DFT results

Within r2SCAN+U, monoclinic TiCo$_3$O$_5$ (C2/m, #12) is found to have a largest local moment of 2.57 μB, a saturation magnetisation μ_0M_s of 0.00 T and a ferromagnetic stabilization energy relative to the lowest competing magnetic order of -35 meV per magnetic atom.
Within r2SCAN+U, Na2CuNiO4 (P-1) is found to have a largest local moment of 1.00 μB, a saturation magnetisation μ_0M_s of 0.00 T and a ferromagnetic stabilization energy relative to the lowest competing magnetic order of -1 meV per magnetic atom.
Within r²SCAN, orthorhombic Cr$_3$Li$_4$O$_8$ (F222, #22) is found to have a largest local moment of 1.85 μB, a saturation magnetisation μ_0M_s of 0.53 T, an abs(P(E$_F$)) of 100 % and a ferromagnetic stabilization energy relative to the lowest competing magnetic order of 16 meV per magnetic atom.
rhombohedral Mn$_5$Co$_3$O$_{12}$ (R3, #146) was studied in r2SCAN+U, where its largest local moment equals 4.01 μB, its saturation magnetisation μ_0M_s equals 0.47 T and its ferromagnetic stabilization energy relative to the lowest competing magnetic order equals -37 meV per magnetic atom.
AgVF7 (Cccm) was studied in r2SCAN+U, where its largest local moment equals 0.40 μB, its saturation magnetisation μ_0M_s equals 0.00 T and its ferromagnetic stabilization energy relative to the lowest competing magnetic order equals -41 meV per magnetic atom.
Within r²SCAN, hexagonal Co$_3$Fe$_2$Th (P6/mmm, #191) is found to have a largest local moment of 2.78 μB, a saturation magnetisation μ_0M_s of 1.22 T, an abs(P(E$_F$)) of 45 % and a ferromagnetic stabilization energy relative to the lowest competing magnetic order of 94 meV per magnetic atom.
tetragonal Al$_2$Ba (I4$_1$/amd, #141) was studied in r²SCAN, where its largest local moment equals 0.13 μB, its saturation magnetisation μ_0M_s equals 0.11 T, its abs(P(E$_F$)) equals 13 % and its ferromagnetic stabilization energy relative to the lowest competing magnetic order equals 9 meV per magnetic atom.
rhombohedral FeNi$_2$SbO$_6$ (R3, #146) was studied in r2SCAN+U, where its largest local moment equals 3.97 μB.
Within r2SCAN+rVV10, KMnO2 (Pmn21) is found to have a largest local moment of 3.18 μB, a saturation magnetisation μ_0M_s of 0.00 T and a ferromagnetic stabilization energy relative to the lowest competing magnetic order of -75 meV per magnetic atom.
As measured, MnKCl3 (Pnma) has an ordered moment of 3.78 μB (orthorhombic, for Mn, 1.4 K). orthorhombic MnKCl$_3$ (Pnma, #62) was studied in r2SCAN+U+rVV10 (remark: the magnetic order is undecided), where its largest local moment equals 4.43 μB, its saturation magnetisation μ_0M_s equals 0.00 T and its ferromagnetic stabilization energy relative to the lowest competing magnetic order equals 0.0 meV per magnetic atom.
When CuSO4 (CuSO4 type, Pnma) is measured, the ordered moment is 0.8 μB (for Cu, neutron diffraction). monoclinic CuSO$_4$ (C2/c, #15) was studied in r2SCANh, where its largest local moment equals 0.75 μB, its saturation magnetisation μ_0M_s equals 0.00 T and its ferromagnetic stabilization energy relative to the lowest competing magnetic order equals 0.0 meV per magnetic atom.
Within r²SCAN, hexagonal MnTiB (P-62m, #189) is found to have a largest local moment of 2.08 μB, a saturation magnetisation μ_0M_s of 0.59 T, an abs(P(E$_F$)) of 9 % and a ferromagnetic stabilization energy relative to the lowest competing magnetic order of 84 meV per magnetic atom.